compound & space group & case & method & remark & defect formation enthalpy ΔH_f [eV] \\
\hline
InSb2O4Br & P4/mmm & neutral missing Br atom (VBr), vs. pure elements, 32 atoms/cell & SevenNet-0 (machine-learned potential) & - & 1.26 \\
CsGdMnSe3 & Cmcm & neutral Se vacancy (next to 2 Mn), 36-atom cell, from the pure elements & PBEsol & not the ground state & 3.74 \\
CoPdAu2In & P3m1 & neutral Co-on-Au antisite (8-fold site), 30-atom cell, from the pure elements & r2SCAN & - & 1.03 \\
FeCl4 (iron tetrachloride) & Cmmm & neutral Fe on the Cl site (FeCl) (1-fold site), 30-atom supercell, Cl-rich conditions & MACE-MPA-0 (machine-learned potential) & doubtful: it includes the strain energy of another functional's geometry & 2.57 \\